First-principles data

compound; symmetry; functional; result
Rb2AsAgCl6; Fm-3m; TM; volume of the conventional unit cell (Z = 4) 1071 Å³
Al2PBi; I-42d; PET-OMAD-S (machine-learned potential); "volume of the unit cell 404.8 Å³; number of atoms in the cell 16"